DFT results

Ba2 O6 Po1 Pu1 (No. 2) by r2SCAN+U -> E_hull 0.0 meV/atom, D_calc 8.08 g/cm3
CaPdCuAs2 (calcium palladium copper arsenide) (No. 119) by r2SCAN -> magnitude of CQ(Cu) 0.245 MHz, highest Cu NQR frequency 0.122 MHz, electric field gradient (EFG) Vzz at arsenic nuclei 16.1 ×10²¹ V/m², arsenic electric field gradient (EFG) asymmetry parameter 0.09, magnitude of CQ(As) 121 MHz, highest As NQR frequency 60.6 MHz
intermetallic HfVSn4 (No. 140) by r2SCAN -> electric field gradient (EFG) Vzz at hafnium nuclei -27.0 ×10²¹ V/m², hafnium electric field gradient (EFG) asymmetry parameter 0.00, magnitude of CQ(Hf) 2201 MHz, highest Hf NQR frequency 472 MHz, electric field gradient (EFG) Vzz at vanadium nuclei -2.43 ×10²¹ V/m², vanadium electric field gradient (EFG) asymmetry parameter 0.00
BaPdIn2Ge (barium palladium indium germanide) (No. 107) by r2SCAN -> magnitude of CQ(Pd) 58.5 MHz, highest Pd NQR frequency 17.5 MHz, electric field gradient (EFG) Vzz at indium nuclei 9.75 ×10²¹ V/m², indium electric field gradient (EFG) asymmetry parameter 0.23, magnitude of CQ(In) 182 MHz, highest In NQR frequency 30.2 MHz
Ca3Al2Si3O12 (Ia-3d) by PET-MAD, Reuss's bound at 300 K, on a structure that the potential relaxed and DFT didn't -> bulk modulus B 153 GPa; vs lab value: bulk modulus = 167.8 GPa (grossular garnet, 300 K, adiabatic, isotropic average)
Y0.7Si0.3ON0.43/InGaAs2 interface by r2SCAN (remark: a learned potential made the glass; this method failed its lab check) -> dielectric film density 4.444 g/cm3, electronic contribution to the insulator's dielectric constant 3.965
ScCrO2Cl2 (Pmm2) by r2SCAN+U+rVV10 -> in-plane hole effective mass m*h,∥ 0.91 m_e, valence-band density-of-states effective mass 2.2 m_e, valence band effective density of states Nv at 300 K 8e+19 cm⁻³, splitting between the top valence band and the next same-spin band 0.72 eV, splitting between the highest spin-up and highest spin-down valence states 1.16 eV
Cd4 Se5 Te1 Zn2 (No. 156), Zn(Cd)^× (site 3 of 4), 36-atom cell, chemical potentials of the pure elements by r2SCAN+D4 (remark: doubtful: it includes the strain energy of another functional's geometry) -> ΔEf -0.2 eV
B4 H20 Mg1 N4 Na2 (No. 88) by r2SCAN shifted to the HSE06 gap -> ordinary-ray index of refraction at a wavelength of 589 nm 1.57, refractive index along the c axis at 589 nm 1.58
intermetallic Co2Ni5Pt5 (No. 12) by r2SCAN -> heat of formation -0.1 eV/atom
Zn6GaAl (Cmmm), Cmmm order by PBEsol -> DOS within ~0.4 eV of EF 0.287 states/eV per atom, ΔE relative to the P4/mmm configuration -1.621 meV/atom
NiAs-type NbS by r2SCAN -> Fermi-level DOS projected onto Nb 4d orbitals (per eV per Nb atom) 1.14, Fermi-level DOS projected onto S 3p orbitals (per eV per S atom) 0.13